Simulation summary

Compound	Symmetry	Method	Result
Y2FeSbO7	Imma	Boltzmann equation in r2SCAN	r2SCAN BTE coherent share of κ_lat at 300 K 30.08 %; r2SCAN BTE mode-averaged phonon linewidth normalized by frequency at 300 K 6.78 %
columbite-type MgV2O6	Pbcn	Boltzmann equation in r2SCAN	r2SCAN BTE coherent share of κ_lat at 300 K 16.85 %; anisotropy factor κ_lat(max)/κ_lat(min) at T = 300 K from the BTE with the r2SCAN meta-GGA 1.90; r2SCAN BTE phonon thermal conductivity κph in the direction of poorest heat conduction at 300 K 3.71 W/(m·K); r2SCAN BTE mode-averaged phonon linewidth normalized by frequency at 300 K 2.12 %; average κL (r2SCAN, 300 K) 5.04 W/(m·K)